First-principles data

crystal	symmetry	system	theory	upper cut-off frequency enclosing 50% of the integrated spectral thermal conductivity κ(ω) for 100 nm grains [cm⁻¹]	upper cut-off frequency enclosing 90% of the integrated spectral thermal conductivity κ(ω) for 100 nm grains [cm⁻¹]
SrBa₂I₆	P-62m	at 300 K	r²SCAN+rVV10	34	88
InSbS	Cm	at 300 K	r²SCAN+rVV10	45	85
Sn₂ZnCdCu₄S₈	P-42m	at 300 K	r2SCAN meta-GGA	47	104
IrSbTe	P213	at 300 K	r2SCAN meta-GGA	84	135
ytterbium pyrogermanate	Fd-3m	at 300 K	r2SCAN meta-GGA	86	276
BaNi(PO4)2	P-3	at 300 K	r²SCAN+U	107	390
gadolinium pyrosilicate	P2₁/c	at 300 K	r2SCAN meta-GGA	62	229
AlY₃O₆	R-3	at 300 K	r2SCAN meta-GGA	92	210
Hf₃Rb₂OF₁₂	R-3m	at 600 K	r2SCAN meta-GGA	50	192
ScTlSe₂	R-3m	at 300 K	r²SCAN+rVV10	92	236
TiK₈As₄	Fd-3m	at 300 K	r²SCAN+rVV10	36	105
kotoite-type cadmium orthoborate	-	at 600 K	r2SCAN meta-GGA	60	270
MnBaAsF	P4/nmm	at 600 K	r2SCAN meta-GGA	61	146
Lu₂BaTe₄	Pnma	at 600 K	r²SCAN+rVV10	36	85
YBO3	Cmcm	at 600 K	r2SCAN meta-GGA	91	345
clinopyroxene CaZnGe2O6	C2/c	at 600 K	r2SCAN meta-GGA	73	287